First-principles data

DD-RSH-CAM run on ordered In₀.₅Sc₀.₅N (I4̄2d, no. 122), lattice parameters set to InGaN₂ values finished: calculated band gap = 3.59 eV
r²SCAN run on Al₅P₃S₃ (Pmm2, no. 25) finished: rms displacement along one axis at 0 K (Al) = 0.052 Å, rms displacement along one axis at 0 K (P) = 0.048 Å, rms displacement along one axis at 0 K (S) = 0.054 Å
r2SCAN+rVV10 run on P11I3 (Cm) finished: energy above hull = 62 meV/atom, cohesive energy = 3.06 eV/atom, density = 3.27 g/cm³, formation energy with spin-orbit coupling = 0.042 eV/atom
r2SCAN+rVV10 run on SnN₂Se₂ (C2/m, no. 12) finished: volume = 24.7 Å³ per atom